Simulation summary

| compound | symmetry | functional | remark | result |
|---|---|---|---|---|
| Sr2CuGaO3S | P4/nmm | r²SCAN | - | total magnetic moment per formula unit 0.00 μB |
| Mg15Ti2O14NF4 | P-3m1, No. 164 | r²SCAN | - | total spin moment 0.00 μB per formula unit |
| CaNd6Se8 | Fm-3m | r²SCAN | 4f moments left out | magnetic moment 0.00 μB/formula unit |
| Sr2Nd2O5 | Cmcm | r²SCAN | 4f moments left out | net moment per formula unit 0.00 μB |
| Rb3KAu4Zn4 | P-3m1, No. 164 | r²SCAN | - | total magnetic moment 0.00 μB per formula unit |
| NaScMn4As4 | C2/m, No. 12 | GGA-PBEsol | another spin order may be lower | net magnetic moment 7.14 μB/formula unit |
| Mn2Fe3Co2 | Cm, No. 8 | HLE17 | another spin order may be lower | total magnetization 18.29 μB per formula unit |
| Li4NCl | R-3m, No. 166 | HSE | - | total magnetic moment per formula unit 0.00 μB |